First-principles data

r2SCAN meta-GGA run on Ca₂ZrRh₃ (Cmmm) finished: average partial charge on calcium by Bader partitioning = 1.27 e, average partial charge on zirconium by Bader partitioning = 1.62 e, average partial charge on rhodium by Bader partitioning = -1.39 e